Calculated properties

Ba2MgSeO6 (Fm-3m) by DFT (r2SCAN) => frequency of the lowest Γ-point optical mode (negative values denote imaginary frequencies) 139.6 cm^-1, average linear thermal expansion coefficient at 300 K 11.99 ×10⁻⁶ K⁻¹, Grüneisen parameter at 300 K 1.821, heat capacity Cp at 300 K 202.2 J/(mol K), absolute entropy at 298.15 K 200.7 J/(mol K)
copper indium sulfide (CuInS2) (R3m) by PET-OMAD-S (machine-learned potential) => absolute entropy at 298.15 K 137.24 J/(mol K)
nickel carbide (Ni3C) (R-3c), +1% uniaxial deformation along [11-20] by PBEsol+DMFT => γ 8.724 mJ/(mol K²)
SrAu5Si2 (Immm) by DFT (r2SCAN) => convex hull distance ΔE_hull 23 meV/atom, cohesive energy Ec 3.89 eV atom⁻¹, D(EF) 0.29 per eV per atom, unenhanced Sommerfeld coefficient γ 5.52 mJ/(mol K²), theoretical density 11.92 g cm⁻³, DFT+SOC formation energy -0.375 eV atom⁻¹